We ran HSE06 hybrid DFT on a Ga monovacancy (VGa) in ordered Sc$_{0.25}$Ga$_{0.75}$N (Cm, No. 8) (at (0.5, 0, 0.49), Wyckoff 2a) (remark: further charges may be stable) and found that its charge-state transition level (3+/2+) referenced to the VBM is 0.50 eV, its charge-state transition level (3+/2+) under the CBM is 2.89 eV, its charge-state transition level (2+/+) referenced to the VBM is 1.53 eV, its charge-state transition level (2+/+) under the CBM is 1.85 eV, its charge-state transition level (+/-) referenced to the VBM is 1.65 eV and its charge-state transition level (+/-) under the CBM is 1.74 eV.
We ran HSE06 hybrid DFT on substitutional N on the S site (NS) in ordered BaSe$_{0.5}$S$_{0.5}$ (R-3m, No. 166) and found that its charge-state transition level (0/-) referenced to the VBM is 1.93 eV and its charge-state transition level (0/-) under the CBM is 0.98 eV.
When Ga on Ge's site in Sr3Al3Ge2SbO14 (P321) is calculated with r²SCAN with HSE06 band edges (remark: further charges may be stable), the charge-state transition level (+/0) referenced to the VBM is 0.47 eV, the charge-state transition level (+/0) under the CBM is 4.99 eV, the charge-state transition level (0/-) referenced to the VBM is 1.32 eV and the charge-state transition level (0/-) under the CBM is 4.15 eV.
When F on O's site in Sn3O4 (P42/mbc) (site 8g at 0.33 0.83 0.25) is calculated with DD-RSH-CAM, the charge-state transition level (+/-) referenced to the VBM is 2.11 eV and the charge-state transition level (+/-) under the CBM is 0.80 eV.
When a Zn monovacancy (VZn) in ZnSiAsP (I2$_1$2$_1$2$_1$, No. 24) is calculated with HSE06 hybrid DFT (remark: further charges may be stable), the charge-state transition level (2+/2-) referenced to the VBM is 0.26 eV and the charge-state transition level (2+/2-) under the CBM is 1.56 eV.
We ran r²SCAN+rVV10 with HSE06 band edges on Se on the Cd site (SeCd) in ordered CdSe$_{0.5}$S$_{0.5}$ (P-4m2, No. 115) (remark: further charges may be stable) and found that its charge-state transition level (2+/+) referenced to the VBM is 0.17 eV, its charge-state transition level (2+/+) under the CBM is 1.59 eV, its charge-state transition level (+/0) referenced to the VBM is 0.51 eV and its charge-state transition level (+/0) under the CBM is 1.25 eV.
We ran r²SCAN+rVV10 with HSE06 band edges on interstitial Al in K3Al2As3 (P21/m) and found that its charge-state transition level (3+/2+) referenced to the VBM is 0.19 eV, its charge-state transition level (3+/2+) under the CBM is 1.90 eV, its charge-state transition level (2+/+) referenced to the VBM is 0.52 eV, its charge-state transition level (2+/+) under the CBM is 1.57 eV, its charge-state transition level (+/0) referenced to the VBM is 1.22 eV and its charge-state transition level (+/0) under the CBM is 0.86 eV.
When interstitial H (H$_\text{i}$) in tetragonal erbium digermanate is calculated with r²SCAN with HSE06 band edges (remark: 4f levels left out), the charge-state transition level (+/-) referenced to the VBM is 4.25 eV and the charge-state transition level (+/-) under the CBM is 1.53 eV.
When a Si monovacancy (VSi) in Ca$_2$SiB$_2$O$_7$ (P-42$_1$m, No. 113) is calculated with HSE06 hybrid DFT (remark: further charges may be stable), the charge-state transition level (0/-) referenced to the VBM is 2.30 eV and the charge-state transition level (0/-) under the CBM is 5.43 eV.
We ran r²SCAN with HSE06 band edges on an O monovacancy (VO) in Lu$_2$Ti$_4$O$_{11}$ (C2/c, No. 15) (8f site at (0.13, 0.2, 0.95)) (remark: further charges may be stable) and found that its charge-state transition level (2+/+) referenced to the VBM is 3.60 eV, its charge-state transition level (2+/+) under the CBM is 1.21 eV, its charge-state transition level (+/0) referenced to the VBM is 3.85 eV and its charge-state transition level (+/0) under the CBM is 0.95 eV.
When an O monovacancy (VO) in ScOCl (scandium oxide chloride) (Pmmn, No. 59) is calculated with HSE06 hybrid DFT, the charge-state transition level (2+/+) referenced to the VBM is 2.86 eV, the charge-state transition level (2+/+) under the CBM is 3.14 eV, the charge-state transition level (+/0) referenced to the VBM is 3.82 eV, the charge-state transition level (+/0) under the CBM is 2.18 eV, the charge-state transition level (0/-) referenced to the VBM is 5.64 eV and the charge-state transition level (0/-) under the CBM is 0.36 eV.
We ran DD-RSH-CAM on interstitial Be in Be2TeSe (I-42d) and found that its charge-state transition level (2+/+) referenced to the VBM is 1.88 eV, its charge-state transition level (2+/+) under the CBM is 1.39 eV, its charge-state transition level (+/0) referenced to the VBM is 1.88 eV, its charge-state transition level (+/0) under the CBM is 1.39 eV, its charge-state transition level (0/-) referenced to the VBM is 3.12 eV and its charge-state transition level (0/-) under the CBM is 0.16 eV.
When substitutional O on the N site (ON) in MgGa$_2$SiN$_4$ (I-42m, No. 121) is calculated with HSE06 hybrid DFT (remark: further charges may be stable), the charge-state transition level (+/0) referenced to the VBM is 4.15 eV and the charge-state transition level (+/0) under the CBM is 0.05 eV.
We ran HSE06 hybrid DFT on interstitial H (H$_\text{i}$) in AlSiP$_3$ (Pnma, No. 62) and found that its charge-state transition level (+/-) referenced to the VBM is 0.72 eV and its charge-state transition level (+/-) under the CBM is 0.16 eV.
When a Sr monovacancy (VSr) in Sr$_{14}$Nb$_6$O$_{29}$ (P1, No. 1) (at (0.62, 0.88, 0.24), Wyckoff 1a) is calculated with HSE06 hybrid DFT (remark: The perfect crystal gains by a distortion that a defect or a carrier set off in another calculation, so it is probably unstable at 0 K, and these numbers are for the undistorted form), the charge-state transition level (2+/+) referenced to the VBM is 0.34 eV, the charge-state transition level (2+/+) under the CBM is 4.48 eV, the charge-state transition level (+/0) referenced to the VBM is 0.65 eV, the charge-state transition level (+/0) under the CBM is 4.16 eV, the charge-state transition level (0/2-) referenced to the VBM is 1.32 eV and the charge-state transition level (0/2-) under the CBM is 3.49 eV.
When N on the Ga site (NGa) in ordered Ga$_{0.25}$Al$_{0.75}$N (P-43m, No. 215) is calculated with DD-RSH-CAM, the charge-state transition level (-/2-) referenced to the VBM is 5.01 eV and the charge-state transition level (-/2-) under the CBM is 0.48 eV.
When interstitial S in HfOS (P213) is calculated with r²SCAN with HSE06 band edges, the charge-state transition level (2+/0) referenced to the VBM is 0.68 eV, the charge-state transition level (2+/0) under the CBM is 3.33 eV, the charge-state transition level (0/2-) referenced to the VBM is 3.04 eV and the charge-state transition level (0/2-) under the CBM is 0.97 eV.
We ran DD-RSH-CAM on S vacancy in Bi2Ge2S5 (P-3m1) (site 1a at 0 0 0) (remark: further charges may be stable; By its imaginary polar vibration the perfect crystal would distort at 0 K, and these numbers are for the undistorted form) and found that its charge-state transition level (2+/+) referenced to the VBM is 0.78 eV, its charge-state transition level (2+/+) under the CBM is 0.00 eV, its charge-state transition level (+/0) referenced to the VBM is 0.78 eV and its charge-state transition level (+/0) under the CBM is 0.00 eV.
When substitutional B on the Si site (BSi) in hafnon (hafnium(IV) silicate) is calculated with r2SCAN meta-GGA, the charge-state transition level (+/0) referenced to the VBM is -0.08 eV and the charge-state transition level (0/-) referenced to the VBM is 0.52 eV.
When a N monovacancy (VN) in luzonite-type In$_{0.25}$Ga$_{0.75}$N is calculated with r²SCAN with HSE06 band edges, the charge-state transition level (3+/2+) referenced to the VBM is 0.15 eV, the charge-state transition level (3+/2+) under the CBM is 1.99 eV, the charge-state transition level (2+/+) referenced to the VBM is 0.29 eV, the charge-state transition level (2+/+) under the CBM is 1.85 eV, the charge-state transition level (+/0) referenced to the VBM is 2.13 eV and the charge-state transition level (+/0) under the CBM is 0.02 eV.
When Ni on Mg's site in SrMg2S3 (P-3m1) is calculated with r²SCAN with HSE06 band edges, the charge-state transition level (-/2-) referenced to the VBM is 3.13 eV and the charge-state transition level (-/2-) under the CBM is 0.41 eV.
We ran HSE06 hybrid DFT on a S monovacancy (VS) in Ag$_2$Al$_2$Se$_3$S (C2, No. 5) and found that its charge-state transition level (2+/0) referenced to the VBM is 0.84 eV, its charge-state transition level (2+/0) under the CBM is 1.66 eV, its charge-state transition level (0/-) referenced to the VBM is 2.26 eV and its charge-state transition level (0/-) under the CBM is 0.24 eV.
When substitutional Mg on the La site (MgLa) in orthorhombic lanthanum scandium oxide is calculated with HSE06 hybrid DFT (remark: further charges may be stable), the charge-state transition level (+/-) referenced to the VBM is 0.66 eV and the charge-state transition level (+/-) under the CBM is 5.19 eV.
We ran r²SCAN with HSE06 band edges on interstitial Na (Na$_\text{i}$) in α-quartz silicon(IV) oxide (remark: further charges may be stable) and found that its charge-state transition level (+/0) referenced to the VBM is 6.30 eV and its charge-state transition level (+/0) under the CBM is 1.48 eV.